First-principles data

| Compound | Symmetry | Theory | Remark | Result |
|---|---|---|---|---|
| Cu4CdIn | F-43m | r²SCAN | - | net moment 0.00 μB/formula unit |
| PbTi3O7 | Cm | HSE06 | - | net magnetic moment 0.00 μB per formula unit |
| FePtPd3Cu3 | Pmm2 | PBEsol | another spin order may be lower | magnetic moment 4.08 μB/formula unit |
| SmNi3B2 | P6/mmm | WC | another spin order may be lower | magnetic moment 5.84 μB per formula unit |
| InMn5 | Cmmm, orthorhombic | BEEF-vdW | doubtful; another spin order may be lower | net moment 3.19 μB/formula unit |
| PbSi3 | P-4m2, tetragonal | r2SCAN+rVV10 | - | total magnetic moment 0.00 μB per formula unit |
| barium sulfate | I41/amd, tetragonal | r²SCAN | - | magnetic moment 0.00 μB per formula unit |
| RuNbO4 | Cmmm | AM05 | - | net magnetic moment 0.86 μB/formula unit |
| Mg3MnTe4 | P-4m2 | r2SCAN+rVV10 | - | magnetic moment 0.00 μB/formula unit |
| AuAsF8 | P-1, triclinic | r2SCAN+rVV10 | - | magnetic moment 0.00 μB/formula unit |
| FeCsO2 | P212121, orthorhombic | r2SCAN+U | - | net moment per formula unit 0.00 μB |
| A-site-ordered perovskite Ru4Cu3NaO12 | - | r²SCAN | - | total moment μ_tot 6.0 μB per formula unit |